First-principles data

GaNi3Ca2Si4 (space group P-4m2) / r2SCAN / cell volume V: 155.1 Å³ / number of atoms in the cell: 10
AgZr2 (space group I4/mmm) / AM05 / cell volume V: 123.7 Å³ / number of atoms in the cell: 6